DFT results

| Crystal | Space group | Theory | Result |
|---|---|---|---|
| ordered W0.5Mo0.5C | Imm2 | SevenNet-0 (machine-learned potential) | volume of the unit cell 84.25 Å³; number of atoms in the cell 8 |
| AgIO6Ra2 | Fm-3m | r²SCAN | unit cell volume (40 atoms) 632.0 Å³ |